Calculations on Si: silicon with 1 C and 2 Si added, in charge state +2, structure f5d9a2 with r2SCAN yield an energy change from the start of -3.74 eV.